Simulation summary

[PET-OMAD-S (machine-learned potential)] Sr2ScAlO6 [Fm-3m]: polycrystalline longitudinal sound velocity = 6.956 km/s, transverse elastic wave velocity in the polycrystal = 3.623 km/s, Θ_D (elastic) = 526.0 K
[PBEsol] Mg2CoZnCu2 [No. 12]: polycrystalline longitudinal sound velocity = 5.504 km/s, transverse elastic wave velocity in the polycrystal = 2.989 km/s, Θ_D (elastic) = 413.1 K